Simulation summary

Q: What does DFT (r2SCAN) give for Na2Y2O(BO3)2 [No. 14]?
A: The mean on-site interatomic force constant (IFC) for Na is 55 N/m, the mean on-site interatomic force constant (IFC) for Y is 237 N/m, the mean on-site interatomic force constant (IFC) for B is 625 N/m and the mean on-site interatomic force constant (IFC) for O is 289 N/m.

Q: What does r²SCAN+U give for Ca4Mn2O7 [No. 64]?
A: The mean on-site interatomic force constant (IFC) for Ca is 128 N/m, the mean on-site interatomic force constant (IFC) for Mn is 378 N/m and the mean on-site interatomic force constant (IFC) for O is 175 N/m.

Q: What does DFT (r2SCAN) give for KPd2O3 [No. 166]?
A: The mean on-site interatomic force constant (IFC) for K is 48 N/m, the mean on-site interatomic force constant (IFC) for Pd is 388 N/m and the mean on-site interatomic force constant (IFC) for O is 211 N/m.

Task: estimate the DFT (r2SCAN) result for Ca3Rh2Ge3O12 garnet.
Answer: mean on-site interatomic force constant (IFC) for Ca 133 N/m, mean on-site interatomic force constant (IFC) for Rh 489 N/m, mean on-site interatomic force constant (IFC) for Ge 545 N/m and mean on-site interatomic force constant (IFC) for O 244 N/m

Task: estimate the DFT (r2SCAN) result for BaNd2ZnS5 [No. 140].
Answer: mean on-site interatomic force constant (IFC) for Ba 48 N/m, mean on-site interatomic force constant (IFC) for Nd 117 N/m, mean on-site interatomic force constant (IFC) for Zn 123 N/m and mean on-site interatomic force constant (IFC) for S 102 N/m

Task: estimate the DFT (r2SCAN) result for MgB2C2 [No. 64].
Answer: mean on-site interatomic force constant (IFC) for Mg 123 N/m, mean on-site interatomic force constant (IFC) for B 456 N/m and mean on-site interatomic force constant (IFC) for C 457 N/m

Q: What does r²SCAN+U give for MnGeO4 [Cmmm]?
A: The mean on-site interatomic force constant (IFC) for Mn is 473 N/m, the mean on-site interatomic force constant (IFC) for Ge is 398 N/m and the mean on-site interatomic force constant (IFC) for O is 283 N/m.

Task: estimate the DFT (r2SCAN) result for ordered Ba0.5Sr0.5CuSF [No. 99].
Answer: mean on-site interatomic force constant (IFC) for Ba 112 N/m, mean on-site interatomic force constant (IFC) for Sr 105 N/m, mean on-site interatomic force constant (IFC) for Cu 32 N/m, mean on-site interatomic force constant (IFC) for S 94 N/m and mean on-site interatomic force constant (IFC) for F 77 N/m

Task: estimate the DFT (r2SCAN) result for K2LiAlH6 [No. 166].
Answer: mean on-site interatomic force constant (IFC) for K 41 N/m, mean on-site interatomic force constant (IFC) for Li 46 N/m, mean on-site interatomic force constant (IFC) for Al 235 N/m and mean on-site interatomic force constant (IFC) for H 60 N/m

Q: What does r²SCAN+rVV10 give for manganese bismuth telluride [No. 166]?
A: The mean on-site interatomic force constant (IFC) for Bi is 76 N/m, the mean on-site interatomic force constant (IFC) for Mn is 47 N/m and the mean on-site interatomic force constant (IFC) for Te is 69 N/m.

Task: estimate the DFT (r2SCAN) result for YAgGe [No. 216].
Answer: mean on-site interatomic force constant (IFC) for Y 122 N/m, mean on-site interatomic force constant (IFC) for Ag 107 N/m and mean on-site interatomic force constant (IFC) for Ge 89 N/m

Q: What does r²SCAN+U give for AgCrF4 [No. 14]?
A: The mean on-site interatomic force constant (IFC) for Ag is 58 N/m, the mean on-site interatomic force constant (IFC) for Cr is 436 N/m and the mean on-site interatomic force constant (IFC) for F is 133 N/m.